- CoFeCrO4 in Imma: r2SCAN+U and HSE06 ion-clamped dielectric constant 5.22, ε_0 − ε_∞ 5.23, index of refraction 2.29, birefringence Δn 0.110, reflectivity below the band gap 0.153, high-frequency polarizability α_∞ 10.2 Å³ per formula unit
- Ca3CuIrO6 in #15: DFT (r2SCAN) highest spin moment in any atom-centred sphere 0.60 Bohr magnetons, average spin splitting within 1 eV below the valence band maximum 0.028 eV, mean spin splitting ⟨ΔE_s⟩ of the empty bands (lowest 1 eV) 0.017 eV, energy of the most stable non-altermagnetic spin configuration with respect to the most stable altermagnetic one 0.7 meV per magnetic atom
- amorphous (ZnO)0.551(SnO2)0.326(Al2O3)0.067(Ga2O3)0.056: r2SCAN+rVV10 (remark: a learned potential made the glass) high-frequency relative permittivity (ε_∞) 3.95, zero-frequency dielectric constant 13.1
- CaSn2O5 in #63, calculated at 600 K: DFT (r2SCAN) phononic part of the thermal conductivity for heat flow along the crystallographic a axis 2.9 W/(m K), κ_L along b 2.1 W/(m K), phonon thermal conductivity parallel to c 2.4 W/(m K)
- ZrTiSi2 in Pmn21: DFT (r2SCAN) interband ε_2 at 0.5 eV 68, interband ε_2 at 0.75 eV 47, interband ε_2 at 1 eV 38, interband ε_2 at 1.25 eV 30, interband ε_2 at 1.5 eV 26, interband ε_2 at 2 eV 18
- Ni4PdCu4 in #139: DFT (r2SCAN) absolute value of eQV_zz/h at the palladium nucleus 6.35 MHz, highest NQR transition frequency for Pd 1.72 MHz, Cu-site V_zz 1.23 ×10²¹ V/m², quadrupole asymmetry parameter for copper 0.14, absolute value of eQV_zz/h at the copper nucleus 6.55 MHz, highest NQR transition frequency for Cu 3.28 MHz
- Ba3Mn2O8 in #166: r2SCAN+U one-dimensional rms displacement of Ba atoms at 0 K 0.040 angstrom, one-dimensional rms displacement of Mn atoms at 0 K 0.039 angstrom, one-dimensional rms displacement of O atoms at 0 K 0.067 angstrom
- Zn3Te2Se in Cc, (13-3) surface, ending in half a plane of Zn over Zn, from the bulk band edges: r2SCAN+rVV10 surface ionisation energy 5.42 eV
- MnNiIrPt in Pmmm, on the lattice of VNiIrPt: DFT (r2SCAN) min. optical phonon freq. at Γ (imag. as negative) 116.3 cm⁻¹
- Bi14O16(SeO4)5 in #5, Bi self-interstitial, assuming phase equilibrium with the bulk decomposition products: r2SCAN with HSE06 band edges defect formation energy at mid-gap 4.24 eV
- Ag(111)/Li3PO4(110) interface: r2SCAN+rVV10 (remark: this method failed a lab check: a work of adhesion's change between two substrates) work of interfacial separation per unit area 0.400 J/m2, W_adh (upper limit 2 × metal surface energy) 0.399 J/m2, Young contact angle θ_Y 133 °
- SrPd2AuGe in #129: DFT (r2SCAN) mean atomic volume 20.2 A^3/atom
- MoCuZn2 in #123: PET-OMAD-S (machine-learned potential) compression modulus 158 GPa
- Cs2CuNbS4 in #70: r2SCAN+rVV10 shifted to the HSE06 gap real part of the refractive index for E ∥ a at 589 nm 2.43, refractive index for 589 nm light polarised parallel to the b-axis 2.20, index of refraction for c-polarized light (589 nm) 2.17
- HfCuSiAs in #129: PBEsol + SOC Drude plasma energy 3.4 eV, square root of the mean-square Fermi velocity 0.64 ×10⁶ m/s, total density of states at E_F (spin up + spin down) 0.16 per eV per atom, dimensionless electron–phonon coupling (EPC) strength λ 0.19, transport e-ph coupling strength (λ_tr) 0.19, phonon energy at which the cumulative transport electron-phonon coupling reaches half its total 26 meV
- AlCrRh4Ga2 in P4/mmm: hybrid DFT (HSE06) density of states within about 0.4 eV of the Fermi energy 0.338 states/eV per atom, maximum local spin moment 3.422 Bohr magnetons